DFT results

[Boltzmann equation in PET-MAD, on a structure that the potential relaxed and DFT didn't] Ga2Se3 (C2/m, monoclinic), temperature: 300: directionally averaged lattice contribution to the thermal conductivity at 300 K (MLFF + BTE) = 2.40 W/m·K, κL along the highest-κL direction (BTE, MLIP, 300 K) = 3.47 W/m·K, lattice thermal conductivity along the least conductive direction at 300 K (BTE, machine-learned potential) = 0.38 W/m·K, ratio of maximum to minimum directional lattice thermal conductivity at 300 K from the Boltzmann transport equation with a machine learning interatomic potential = 9.12, κL,avg (300 K, isotopically pure, BTE, MLIP) = 2.43 W/m·K, average phonon linewidth-to-frequency ratio at 300 K from the Boltzmann transport equation with a machine-learned interatomic potential = 1.44 %; vs observed: Ga2Se3 (phase not stated): thermal conductivity = 0.005 W/(cm K) (298 K, lattice part)
[PET-MAD-S 1.6 (machine-learned potential)] BeZnTeSe (Cc): bulk modulus B0 = 58 GPa
[r²SCAN] monoclinic Pt3Si: rms vibrational amplitude of Pt in the a direction at 298 K = 0.073 Å, root-mean-square displacement of platinum atoms along b at 298 K = 0.072 Å, u_rms,∥c(Pt, 298 K) = 0.072 Å, rms vibrational amplitude of Si in the a direction at 298 K = 0.075 Å, root-mean-square displacement of silicon atoms along b at 298 K = 0.085 Å, u_rms,∥c(Si, 298 K) = 0.076 Å
[r2SCAN + spin-orbit coupling] Ga2Ir (Cmcm, orthorhombic), CB electrons (remark: The undoped crystal's own electrons and holes change the coefficient by 10 μV/K or more up to 10²¹ per cm³ at 300 K, up to 10²¹ at 600 K and up to 10²¹ at 900 K, and the second set's often at heavier doping and lower temperature too. Those values, of which some even have their sign reversed, hang on the overlap, and on giving electrons and holes the same relaxation time. HSE06 gives these bands no gap): Seebeck coefficient α for a doping density of 1e+18/cm³ at 600 K = 2 uV/K, Seebeck coefficient α for a doping density of 1e+19/cm³ at 600 K = 2 uV/K, Seebeck coefficient α for a doping density of 1e+20/cm³ at 600 K = 3 uV/K, Seebeck coefficient α for a doping density of 1e+21/cm³ at 600 K = 6 uV/K
[r2SCAN+rVV10] NbRb2Se3 (P-1, triclinic): Vzz(Nb) = -9.22 ×10²¹ V/m², quadrupole asymmetry parameter for niobium = 0.74, Nb NQCC (absolute value) = 71.4 MHz, max. NQR freq. (Nb) = 11.3 MHz
[r2SCAN + spin-orbit coupling] BiGaIn2S6 (P21/m, monoclinic), CB electrons: Seebeck coefficient α for a doping density of 1e+18/cm³ at 600 K = -604 uV/K, Seebeck coefficient α for a doping density of 1e+19/cm³ at 600 K = -407 uV/K, Seebeck coefficient α for a doping density of 1e+20/cm³ at 600 K = -216 uV/K, Seebeck coefficient α for a doping density of 1e+21/cm³ at 600 K = -80 uV/K
[LDA] AuCs5S2Se (P4/mmm, tetragonal): atomic volume = 47 Å^3/atom
[r2SCAN+rVV10] kesterite Cu2ZnSnS4 (100)/cubic SrO (100) stack: minimum distance across the interface d_min = 3.05 Å
[PET-OMAD-S (machine-learned potential)] Ga2AlBN4 (P-42m) (remark: without LO-TO splitting): highest Γ-point phonon frequency = 751 1/cm
[r²SCAN] La3Ga4Si6 (P-3m1): bulk modulus B0 = 75 GPa
[r²SCAN] La2P4Rh3Ru (P-4m2, tetragonal): average Bader charge of La = 1.58 e, average Bader charge of Ru = -0.15 e, average Bader charge of Rh = -0.41 e, average Bader charge of P = -0.44 e
[r2SCAN+rVV10] monoclinic Pd5B2 (100)/monoclinic Nb2O5 (100) stack: minimum distance across the interface d_min = 1.40 Å, interface dipole = -0.12 eV
[r2SCAN+rVV10] Ba2Pd3SnSb4 (P-4m2): average interband contribution to Im(ε) in the 800–2500 nm range = 34
[r2SCAN+rVV10 with HSE06 band edges] 2H-MoSe2 (P63/mmc, hexagonal), native Mo interstitial (remark: further charges may be stable; The perfect crystal gains by a distortion that a defect or a carrier set off in another calculation, so it is probably unstable at 0 K, and these numbers are for the undistorted form): unpaired-electron count n_unp at a net charge of +3 = 1, unpaired-electron count n_unp at a net charge of +2 = 0.00, unpaired-electron count n_unp at a net charge of +1 = 1, unpaired-electron count n_unp at a net charge of 0 = 0.00
[r²SCAN] In6PN4Sb (P3m1): D_calc = 6.226 g/cm³, mean nearest-neighbor separation = 2.279 Å, a = 3.569 Å, c-axis length = 21.71 Å, average distance from the N site to its 4 nearest neighbors = 2.172 Å
[r2SCAN+U] Ca2IrMnO6 (C2/m, monoclinic): unsigned on-site spin magnetic moment (Mn, w/ SOC) = 3.01 μB, unsigned on-site spin magnetic moment (Ir, w/ SOC) = 0.52 μB, total spin magnetic moment with spin-orbit coupling = 2.15 μB per formula unit